When half-Heusler PtErSb(311) (half a plane of Er termination above Pt, from the bulk band edges) is calculated with DFT-HSE06 (remark: 4f levels left out), the surface ionization potential is 3.55 eV.

When orthorhombic VRb2S3 (No. 63) is calculated with r2SCAN+rVV10, the saturation magnetization is 0.071 T.